Crystal; Symmetry; System; Functional; Sommerfeld constant [mJ/(mol K²)]
Sc4NiIr3; I4/mmm; -; PBEsol+DMFT; 9.584
Al4Mo3; I4/mmm; -; PBEsol+DMFT; 12.628
Ni3Mg2Si Laves phase; -; -; PBEsol+DMFT; 6.636
Rh4TiMg3; P4/mmm; +1.2% axial strain in the [001] direction; PBEsol+DMFT; 7.800
GaRh2Sc4; R-3m; -; PBEsol+DMFT; 10.500
Sc4Nb4Sn3Ge; I4mm; -; PBEsol+DMFT; 35.10
Pt3Ru; P4/nmm; at 2.5 GPa; PBEsol+DMFT; 14.908
Al4Ni2Co3Ru3(100) surface; P2/m; 6.1-Å-thick slab; PBEsol+DMFT; 88.24
IrNi7; Fm-3m; -; PBEsol+DMFT; 89.28
Cd2PdY3; P4/mmm; -; PBEsol+DMFT; 10.902
ordered TiI2.5Br0.5; Amm2; +2% isotropic strain within the (001) plane; PBEsol+DMFT; 25.556
Mo3VTe8; Pmm2; -; PBEsol+DMFT; 16.33
Ti2CrCoPt2Al2; Pmmm; -; PBEsol+DMFT; 15.616
IrCoCuAl; F-43m; (110) surface, 8.2 Å film; PBEsol+DMFT; 15.596
MoHfB2; Amm2; using the TaMoB2 cell parameters; PBEsol+DMFT; 1.316
ordered Ta0.5Nb0.5Co2Al; P4/mmm; -; PBEsol+DMFT; 22.688